Computed values

According to DFT-r2SCAN, Mn₅Al₂B₂ (space group Cmce) has a density of states at the Fermi level of 0.38 per eV per atom. According to DFT-r2SCAN, Sc7GeS5 (space group Cmcm) has a density of states at the Fermi level of 0.60 per eV per atom. According to r2SCAN+rVV10, Nb2PtSe2S4 (space group C2/m) has a density of states at the Fermi level of 0.13 per eV per atom. At the DFT-r2SCAN level, La14Co3Pt6 (space group P3m1) shows a density of states at the Fermi level of 0.93 per eV per atom. According to DFT-r2SCAN, MoCrPd₆ (space group P4/mmm) has a density of states at the Fermi level of 0.41 per eV per atom. According to DFT-r2SCAN, LiRh (space group P-6m2) has a density of states at the Fermi level of 0.54 per eV per atom. According to DFT-r2SCAN, La₃Pt₂AuIn₃ (space group P-62m) has a density of states at the Fermi level of 0.52 per eV per atom. At the DFT-r2SCAN level, NbNi₄Al (space group C2/m) shows a density of states at the Fermi level of 0.77 per eV per atom.